With r²SCAN, we obtain for cubic EuPt<sub>4</sub>In in F-43m, No. 216 a minimum Pt–Pt interatomic distance of 2.69 Å, a d<sub>NN</sub>(Eu–Pt) of 3.17 Å and a d<sub>NN</sub>(Pt–In) of 3.17 Å. Calculations on a random solid solution of Ba<sub>2</sub>V<sub>0.75</sub>Fe<sub>0.25</sub>O<sub>4</sub> in P2<sub>1</sub>/c, No. 14 with r²SCAN+U yield a mixing enthalpy ΔH<sub>mix</sub> of -66.1 meV per atom, an interaction parameter Ω of -2.469 eV per shared site, a mass density of 5.34 g/cm^3 and a V/V<sub>Vegard</sub> − 1 of 0.8 %. With GGA-PBEsol, we obtain for monoclinic Zr<sub>4</sub>C<sub>3</sub> in C2/m, No. 12 a net magnetic moment μ of 0.0 Bohr magnetons per atom. With r²SCAN+rVV10, we obtain for triclinic C<sub>18</sub>H<sub>32</sub>N<sub>4</sub>O<sub>4</sub> in P-1, No. 2 a stiffness matrix element C<sub>44</sub> of 7.5 GPa, a stiffness matrix element C<sub>55</sub> of 6.3 GPa, a stiffness matrix element C<sub>66</sub> of 10.3 GPa, a stiffness matrix element C<sub>14</sub> of -3.9 GPa, a stiffness matrix element C<sub>15</sub> of -2.1 GPa and a stiffness matrix element C<sub>16</sub> of 2.7 GPa. Calculations on trigonal TlMgScCl<sub>6</sub> in P-31c, No. 163 with r²SCAN+rVV10 yield a d<sub>NN</sub>(Sc–Cl) of 2.49 Å, a d<sub>NN</sub>(Mg–Cl) of 2.50 Å and a d<sub>NN</sub>(Tl–Cl) of 3.15 Å. Calculations on orthorhombic Cs<sub>2</sub>BeCl<sub>4</sub> in Pnma, No. 62 with r²SCAN0 yield a net magnetic moment μ of 0.0 Bohr magnetons per atom. With r²SCAN, we obtain for hexagonal Mn<sub>2</sub>AlC in P6<sub>3</sub>/mmc, No. 194 an imaginary part of the interband dielectric function at 3 eV of 16 and an imaginary part of the interband dielectric function at 5 eV of 13. With PET-OMAD-S (machine-learned potential), we obtain for monoclinic MgHg<sub>3</sub>Se<sub>4</sub> in C2/m, No. 12 a cell volume per atom of 23 Å3/atom.